Calculated properties

* orthorhombic Ru5NiMoTi (space group Pmm2): PET-OMat-S (machine-learned potential) unit cell volume 111.3 Å³, number of atoms in the cell 8, volume per atom 13.91 Å³
* corundum-type In2O3: PBE unit cell volume (hexagonal axes) 397.9 Å³, number of atoms in the cell 30
* GaP (space group R-3m): LDA volume of the unit cell (hexagonal axes) 241.0 Å³, number of formula units Z 6, volume per atom 20.08 Å³
* orthorhombic CoSO4 (space group Cmcm): r2SCAN+U cell volume V (24 atoms) 268.1 Å³, volume per atom 11.17 Å³
* tetragonal NiRb3O2 (space group P4_2/mnm): r2SCAN conventional cell volume 287.8 Å³, number of atoms in the cell 12
* tetragonal CuPd9Mo2 (space group P4/mmm): r2SCAN unit-cell volume (12 atoms) 176.4 Å³
* hexagonal PtAs (space group P6_3/mmc): r2SCAN+SOC unit cell volume (4 atoms) 71.04 Å³, volume per atom 17.76 Å³
* CsAuH2 (space group R-3m): r2SCAN (remark: doubtful: it relaxed to a cell whose proportions differ from the given one's by over 8%) cell volume (hexagonal axes) 343.7 Å³, number of formula units Z 3
* orthorhombic InZn5V2 (space group C222): PET-OMat-S (machine-learned potential) conventional cell volume (Z = 2) 255.1 Å³
* In2AlN3 (space group Cmc21): PBEsol volume of the unit cell 325.2 Å³, number of formula units Z 4
* trigonal Ta3ZrSi2C6 (space group P3m1): PET-OMAD-S (machine-learned potential) unit cell volume (12 atoms) 157.4 Å³
* trigonal YCa2S3 (space group P-3m1): LDA cell volume 125.1 Å³, number of formula units Z 1
* monoclinic InYCl6 (space group C2/c): rev-vdW-DF2 volume of the unit cell (32 atoms) 899.2 Å³
* tetragonal PtCaP (space group I4_1md): TM conventional cell volume (Z = 4) 230.6 Å³
* orthorhombic Al3Au5AgZr3 (space group Imm2): PBEsol cell volume V (24 atoms) 425.5 Å³
* tetragonal Zr2HfC3 (space group I4/mmm): LDA volume of the conventional unit cell (12 atoms) 148.4 Å³
* orthorhombic CoMg2Sc3 (space group Cmmm): r2SCAN conventional cell volume 262.9 Å³, number of formula units Z 2
* tetragonal AlTlCu2Se4 (space group I-4): SevenNet-l3i5 (machine-learned potential) unit cell volume 387.9 Å³, number of formula units Z 2
* orthorhombic GaBO2Se (space group Ima2): PBEsol cell volume V (Z = 4) 286.9 Å³
* Cd4HgSe5 (space group I-4m2): PET-OMat-S (machine-learned potential) conventional cell volume 601.8 Å³, number of formula units Z 2
* tetragonal B4P2NSb (space group P-4m2): TPSS volume of the conventional unit cell 93.07 Å³, number of atoms in the cell 8
* tetragonal MnMg2SbN (space group P4/mmm): r2SCAN unit cell volume (5 atoms) 80.40 Å³, volume per atom 16.08 Å³
* trigonal Lu2BaSi2 (space group P-3m1): r2SCAN conventional cell volume 159.2 Å³, number of formula units Z 1
* tetragonal ReNb8 (space group I4/mmm): GFN1-xTB (tight binding) unit cell volume 331.3 Å³, number of atoms in the cell 18
* HfWO5 (space group Amm2): PBEsol unit-cell volume 196.6 Å³, number of formula units Z 2
* Mg4CuTl5 (space group P4/m): r2SCAN unit cell volume 237.3 Å³, number of formula units Z 1, volume per atom 23.73 Å³
* orthorhombic SnPb2STeSe (space group Cmcm): PET-OMat-S (machine-learned potential) unit-cell volume (24 atoms) 733.9 Å³
* Ba3Nb5O14N (space group Cm): r2SCANh volume of the unit cell (92 atoms) 1295 Å³, volume per atom 14.08 Å³
* orthorhombic Fe2BaC2O7 (space group Cmcm): PBE+U volume of the conventional unit cell (48 atoms) 690.2 Å³
* orthorhombic IrInCoS4 (space group Imma): r2SCAN+rVV10 volume of the conventional unit cell (28 atoms) 513.2 Å³, volume per atom 18.33 Å³
* tetragonal In2Rh3Mg (space group P4/mmm): PET-MAD-S 1.6 (machine-learned potential) cell volume (Z = 1) 95.28 Å³, volume per atom 15.88 Å³
* TiMoCAs (space group P-6m2): PBEsol unit cell volume (Z = 2) 102.9 Å³